Computed values

interface of BiAlxSc1−xO3 (x = 0.75) with LaAlxSc1−xO3 (x = 0.25) on a (001) SrTiO3 substrate; a dielectric-dependent hybrid + SOC; hole barrier from the first layer into the second: 0.967 eV; calculated first layer's gap: 2.890 eV; calculated second layer's gap: 6.288 eV
interface of K0.5Ag0.5Ta0.5Nb0.5O3 with bismuth scandate on a (001) K0.5Ag0.5Ta0.5Nb0.5O3 substrate; a dielectric-dependent hybrid + SOC; hole barrier from the first layer into the second: -0.370 eV; calculated first layer's gap: 3.114 eV; calculated second layer's gap: 3.573 eV
interface of β-(AlxGa1−x)2O3 (x = 0.375) with β-Al1.5In0.25Ga0.25O3 on a (010) β-Al0.75Ga1.25O3 substrate; a dielectric-dependent hybrid + SOC (remark: this method failed a lab check: barrier for holes); hole barrier from the first layer into the second: 0.209 eV